Calculated properties

4H-SiC, Pt_i migration, q=0 by HSE06 => migration energy in the (0 0 1) plane 0.85 eV
ZnS, Ga migration by the interstitial mechanism, zinc-blende, charge +3 by r2SCAN (remark: this method missed its lab check) => migration energy barrier for 3D percolation 2.07 eV
cubic Mg2Si, Si_i migration, path: the easiest by r2SCAN on a learned potential's paths => barrier height for migration 1.12 eV
Ba3AlGe2 [Pnma], Ba migration by the vacancy mechanism, path: the easiest by r2SCAN on a learned potential's paths => barrier height for migration 0.61 eV
CdTe [F-43m], Ru migration by the interstitial mechanism, zinc-blende, charge +2, unpaired electrons: 4 by r2SCAN (remark: The search reached its limit of time before it had tried every likely hop, so a lower path is likelier than usual) => migration energy (Em) for three-dimensional transport 0.40 eV
zircon-type HfSiO4, La_i migration, q=+3 by RPA+ on HSE06's orbitals (remark: this method missed its lab check) => [0 0 1] migration barrier 2.05 eV
zinc blende GaP, migration of the Mg_Ga–V_Ga pair, q=-4 by r2SCAN (remark: The guest and the vacancy have formal charges of one sign, so they may repel, and be kept together only by the definition; In r2SCAN a form with the empty site further from the guest, or the host further rearranged, lies up to 0.3 eV below the lowest compact form; The r2SCAN search in 216 sites also met a path whose top is at only about 1.8 eV) => migration energy (Em) for three-dimensional transport 2.13 eV, peak energy of the highest guest-atom jump 0.95 eV
bulk 2H-MoS2, Cu_i migration, q=+1 by r2SCAN (remark: this method missed its lab check) => diffusion barrier in the (0 0 1) plane 0.46 eV